Calculated properties

Cs2NbNiS4 (Fddd) / r2SCAN+rVV10 / distance between the nearest nickel and sulfur atoms 2.28 Å / distance between the nearest niobium and sulfur atoms 2.29 Å / distance between the nearest cesium and sulfur atoms 3.57 Å
PuRbO4 (P21/c, No. 14) / r2SCAN+U / electron occupation of the 2p subshell per oxygen atom 4.4 / centre of gravity of the occupied O 2p states with respect to the top of the valence band -2.13 eV
TlCeHgTe3 (Cmcm) / r2SCAN+rVV10 / distance between the nearest mercury and tellurium atoms 2.81 Å / distance between the nearest cerium and tellurium atoms 3.21 Å / distance between the nearest thallium and tellurium atoms 3.48 Å
ZnIn2S4 (I-42m) / r²SCAN / VB1–VB2 splitting 0.00 eV